Computed values

CrU2N3 [Immm] | r²SCAN | unit cell volume: 155.6 Å³ | number of formula units Z: 2
tetragonal Ga1 N4 P1 Zn2 [I$\bar{4}$] | r²SCANh | cell volume: 168.6 Å³ | number of formula units Z: 2
orthorhombic Ag1 Cu1 Hg1 I4 [P222] | PET-MAD-S 1.6 (machine-learned potential) | unit-cell volume: 251.0 Å³ | number of atoms in the cell: 7 | volume per atom: 35.85 Å³
tetragonal Mg5 Zr4 [I4/mmm] | SG4 | unit cell volume: 401.2 Å³ | number of atoms in the cell: 18